Calculated properties

## La3Sb3N (space group C2/m)
r²SCAN+rVV10 results
average partial charge on lanthanum by Bader partitioning: 1.64 e
average partial charge on antimony by Bader partitioning: -1.09 e
average partial charge on nitrogen by Bader partitioning: -1.67 e

## Ni-Cu-Al compound Ni2CuAl (space group Cmmm)
r²SCAN results
average partial charge on nickel by Bader partitioning: -0.87 e
average partial charge on copper by Bader partitioning: -0.12 e
average partial charge on aluminum by Bader partitioning: 1.86 e

## Sc-Ni-Ir compound ScNi2Ir (space group P4/mmm)
r²SCAN results
average partial charge on scandium by Bader partitioning: 1.56 e
average partial charge on nickel by Bader partitioning: -0.23 e
average partial charge on iridium by Bader partitioning: -1.10 e

## Rb2FePu3O12 (rubidium iron plutonium oxide) (space group C2/m)
r²SCAN+U results
average partial charge on rubidium by Bader partitioning: 0.92 e
average partial charge on iron by Bader partitioning: 2.00 e
average partial charge on plutonium by Bader partitioning: 2.73 e
average partial charge on oxygen by Bader partitioning: -1.00 e

## Ba-Ir-Ag compound Ba4IrAg3 (space group Pm)
r²SCAN results
average partial charge on barium by Bader partitioning: 1.11 e
average partial charge on iridium by Bader partitioning: -1.70 e
average partial charge on silver by Bader partitioning: -0.92 e

## Sc-Zr-Ni compound Sc2Zr3Ni2 (space group C2/m)
r²SCAN results
average partial charge on scandium by Bader partitioning: 1.33 e
average partial charge on zirconium by Bader partitioning: 0.50 e
average partial charge on nickel by Bader partitioning: -2.08 e

## Ag4CdGe2S7 (space group Cc)
r²SCAN results
average partial charge on silver by Bader partitioning: 0.45 e
average partial charge on cadmium by Bader partitioning: 0.96 e
average partial charge on germanium by Bader partitioning: 1.42 e
average partial charge on sulfur by Bader partitioning: -0.80 e

## C10H10N2S6Zn (space group C2/c)
r²SCAN+rVV10 results
average partial charge on nitrogen by Bader partitioning: -1.36 e
average partial charge on hydrogen by Bader partitioning: 0.09 e
average partial charge on zinc by Bader partitioning: 1.06 e
average partial charge on carbon by Bader partitioning: 0.19 e
average partial charge on sulfur by Bader partitioning: -0.20 e

## SrPd2As2 (strontium palladium arsenide) (space group I4/mmm)
r²SCAN results
average partial charge on strontium by Bader partitioning: 1.46 e
average partial charge on palladium by Bader partitioning: -0.37 e
average partial charge on arsenic by Bader partitioning: -0.36 e

## Fr2TlMo3F12 (space group R-3m)
r²SCAN+U results
average partial charge on francium by Bader partitioning: 0.96 e
average partial charge on thallium by Bader partitioning: 0.89 e
average partial charge on molybdenum by Bader partitioning: 2.18 e
average partial charge on fluorine by Bader partitioning: -0.78 e

## La-Ru-Ir-In compound La2RuIrIn4 (space group Amm2)
r²SCAN results
average partial charge on lanthanum by Bader partitioning: 1.35 e
average partial charge on ruthenium by Bader partitioning: -1.08 e
average partial charge on iridium by Bader partitioning: -1.54 e
average partial charge on indium by Bader partitioning: -0.02 e

## WPdAu (space group P4/nmm)
r²SCAN results
average partial charge on tungsten by Bader partitioning: 0.43 e
average partial charge on palladium by Bader partitioning: -0.33 e
average partial charge on gold by Bader partitioning: -0.10 e